DFT results

[r²SCAN] Ti6Co5Pd [Immm, orthorhombic]: Ti–Co nearest-neighbor distance = 2.57 Å, Ti–Pd nearest-neighbor distance = 2.66 Å
[r²SCAN] Ba2RhGa2 [C2/m]: Rh–Ga nearest-neighbor distance = 2.52 Å, Ba–Ga nearest-neighbor distance = 3.31 Å
[r²SCAN] Sc4RuCu2Ga [R-3m, rhombohedral]: Sc–Ru nearest-neighbor distance = 2.72 Å, Sc–Cu nearest-neighbor distance = 2.77 Å, Sc–Ga nearest-neighbor distance = 2.85 Å
[r²SCAN+U+rVV10] PuVCl6 [C2/m, monoclinic]: V–Cl nearest-neighbor distance = 2.42 Å, Pu–Cl nearest-neighbor distance = 2.66 Å
[r²SCAN+rVV10] CsLaVSe4 [P21/m, monoclinic]: V–Se nearest-neighbor distance = 2.29 Å, La–Se nearest-neighbor distance = 3.04 Å, Cs–Se nearest-neighbor distance = 3.57 Å
[r²SCAN+rVV10] Rb2NaBiCl6 [P21/c, monoclinic]: Bi–Cl nearest-neighbor distance = 2.70 Å, Na–Cl nearest-neighbor distance = 2.73 Å, Rb–Cl nearest-neighbor distance = 3.27 Å
[r²SCAN] Co13Rh3 [P-6m2, hexagonal]: shortest Co–Co distance = 2.43 Å, Co–Rh nearest-neighbor distance = 2.54 Å
[r²SCAN] La3Pd4Zn2 [C2/m, monoclinic]: Pd–Zn nearest-neighbor distance = 2.61 Å, La–Pd nearest-neighbor distance = 2.89 Å
[r²SCAN+U] CaFe(SO4)2 [C2/m, monoclinic]: S–O nearest-neighbor distance = 1.46 Å, Fe–O nearest-neighbor distance = 2.09 Å, Ca–O nearest-neighbor distance = 2.48 Å
[r²SCAN+rVV10] LiPuI4 [P2/m]: Li–I nearest-neighbor distance = 3.02 Å, Pu–I nearest-neighbor distance = 3.05 Å
[r²SCAN] CaZrIr4 [F-43m, cubic]: shortest Ir–Ir distance = 2.63 Å, Ca–Ir nearest-neighbor distance = 3.08 Å, Zr–Ir nearest-neighbor distance = 3.09 Å
[r²SCAN] ordered CaMg0.5Zn3.5 [P-4m2, tetragonal]: shortest Zn–Zn distance = 2.47 Å, Mg–Zn nearest-neighbor distance = 2.68 Å, Ca–Zn nearest-neighbor distance = 3.18 Å
[r²SCAN] ZrRhGe [P-62m, hexagonal]: Rh–Ge nearest-neighbor distance = 2.54 Å, Zr–Ge nearest-neighbor distance = 2.79 Å
[r²SCAN+rVV10] Ra(PF6)2 [P1, triclinic]: P–F nearest-neighbor distance = 1.55 Å, Ra–F nearest-neighbor distance = 2.80 Å
[r²SCAN] Sr2CuAu [P21/m]: Cu–Au nearest-neighbor distance = 2.67 Å, Sr–Cu nearest-neighbor distance = 3.19 Å
[r²SCAN] La3SbO7 [P-1, triclinic]: Sb–O nearest-neighbor distance = 1.97 Å, La–O nearest-neighbor distance = 2.32 Å